DFT results

crystal	space group	case	functional	remark	result
CdAuRb2O	P2_1/m, monoclinic	-	r2SCAN+rVV10	-	imaginary dielectric function ε2 (interband only) at 0.5 eV 2.2; imaginary dielectric function ε2 (interband only) at 0.75 eV 2.2; imaginary dielectric function ε2 (interband only) at 1 eV 1.5; imaginary dielectric function ε2 (interband only) at 1.25 eV 1.8; imaginary dielectric function ε2 (interband only) at 1.5 eV 1.1; imaginary dielectric function ε2 (interband only) at 2 eV 1.8
HfRu(110) [Pm-3m] on top of zinc orthostannate (100) [Imma] [spinel (110)]	-	-	r2SCAN+rVV10	-	shortest film–substrate distance 2.06 Å; interface dipole Δ 0.31 eV
TlSbP2Se6	P2_1, monoclinic	F-for-Se substitution, at (0.09, 0.7, 0.23) on Wyckoff site 2a, growth optimized to form this defect	r2SCAN+rVV10 with HSE06 band edges	-	E_form (EF at midgap) 0.86 eV
Bi2Si3O9	P6_3/m, hexagonal	-	r2SCAN + spin-orbit coupling	-	band gap Eg including spin-orbit coupling (r2SCAN) 3.99 eV
ferroelectric NbLiO3	-	n-type conduction	HSE06 + spin-orbit coupling	-	thermopower at 600 K for a doping level of 1e+18 cm⁻³ -814 μV/K; thermopower at 600 K for a doping level of 1e+19 cm⁻³ -616 μV/K; thermopower at 600 K for a doping level of 1e+20 cm⁻³ -418 μV/K; thermopower at 600 K for a doping level of 1e+21 cm⁻³ -225 μV/K
Ge	-	H interstitial migration, 1+ charge state	CCSD(T) embedded in RPA+	The program warned of gap_may_close	3D migration barrier 0.59 eV
Y2PI2	P-3m1, trigonal	-	r2SCAN+rVV10	-	unscreened Drude ħω_p 3.11 eV; lowest principal unscreened plasma frequency 0.60 eV; lowest-energy plasmon 1.52 eV; threshold photon energy ħω_ib for interband absorption 0.95 eV; transparency window width above the plasmon energy 0.83 eV; fraction of incident sunlight absorbed by an opaque specimen 67 %
Dy12C6I17	C2/c, monoclinic	-	r2SCAN+rVV10	4f levels left out	convex hull distance ΔE_hull 0.0 meV atom⁻¹; density ρ 6.52 g/cm3
Pd3Si	Pnma	-	r²SCAN	-	cell volume per atom 14.5 Å³/atom
Pd9SnBi2	P4/mmm	-	r²SCAN	-	Pd 4d partial density of states at the Fermi level per eV per Pd atom 0.41; Sn 5s partial density of states at the Fermi level per eV per Sn atom 0.033; Sn 5p partial density of states at the Fermi level per eV per Sn atom 0.36; Bi 6s partial density of states at the Fermi level per eV per Bi atom 0.044; Bi 6p partial density of states at the Fermi level per eV per Bi atom 0.90
α-Ga2O3	-	interstitial Li	r2SCAN with HSE06 band edges	-	(+/0) thermodynamic transition level above the valence band edge 4.60 eV; (+/0) thermodynamic transition level below the conduction band edge 0.02 eV
Ag3Au3Sn2	C2/m	-	r²SCAN	-	imaginary dielectric function ε2 (interband only) at 0.5 eV 92; imaginary dielectric function ε2 (interband only) at 0.75 eV 56; imaginary dielectric function ε2 (interband only) at 1 eV 37; imaginary dielectric function ε2 (interband only) at 1.25 eV 33; imaginary dielectric function ε2 (interband only) at 1.5 eV 26; imaginary dielectric function ε2 (interband only) at 2 eV 19
C13H13N3OS	P2_1, monoclinic	-	r2SCAN+rVV10	-	electron effective mass along the b axis 10 m₀; effective electron mass at 11° to the [101] direction 22 m₀; effective electron mass at 11° to the [10−1] direction 30 m₀
SnCu2BeTe4	I-4, tetragonal	-	HSE	-	cell volume per atom 27.1 Å³/atom
ordered VTe1.5Se0.5	C2/m, monoclinic	-	r2SCAN+rVV10	-	formation energy -0.57 eV/atom
GaRuFeTi	I-4m2, tetragonal	-	r²SCAN	-	electric field gradient Vzz at Ti -0.37 ×10²¹ V/m²; asymmetry parameter of the electric field gradient at Ti 0.61; Ti NQCC (absolute value) 2.19 MHz; highest Ti NQR frequency 0.452 MHz; electric field gradient Vzz at Fe -4.96 ×10²¹ V/m²; asymmetry parameter of the electric field gradient at Fe 0.00
VTiC2	R-3m, rhombohedral	-	r²SCAN	-	mean imaginary part of the interband dielectric function from 800 to 2500 nm 19
MoPb12RbS14	R-3, rhombohedral	-	r2SCAN+rVV10	-	formation energy -0.69 eV/atom
TiK2O3	Cmcm, orthorhombic	O monovacancy, 8e site (0.37, 0, 0)	r2SCAN with HSE06 band edges	further charges may be stable	luminescence band width at room temperature for capture of a hole by the defect with charge +1 0.71 eV
Rb4BeBr6	Cm	-	r2SCAN+rVV10	-	convex hull distance ΔE_hull 59 meV atom⁻¹; cohesive energy Ec 3.21 eV/atom; density ρ 3.52 g/cm3
AgV2O6	P-1	-	HSE	-	ε∞ 6.88; optical refractive index 2.62; double refraction 0.627; sub-gap reflectivity R 0.201; optical polarizability 16.5 Å³ per formula unit
SnZnRb2Br6	R-3, rhombohedral	-	r2SCAN+rVV10	-	Zn NQCC (absolute value) 0.617 MHz; highest Zn NQR frequency 0.185 MHz; electric field gradient Vzz at Sn 1.05 ×10²¹ V/m²; asymmetry parameter of the electric field gradient at Sn 0.00; electric field gradient Vzz at Br 25.3 ×10²¹ V/m²; asymmetry parameter of the electric field gradient at Br 0.01
Na2CuPd2O6	C2/m	-	r2SCAN+U	-	electric field gradient Vzz at Na -0.94 ×10²¹ V/m²; asymmetry parameter of the electric field gradient at Na 0.10; Na NQCC (absolute value) 2.35 MHz; highest Na NQR frequency 1.18 MHz; electric field gradient Vzz at Cu 21.6 ×10²¹ V/m²; asymmetry parameter of the electric field gradient at Cu 0.15
Cu6YO8Br	Fm-3m, cubic	-	HSE	-	max abs(m) in Cu atomic spheres 0.72 μB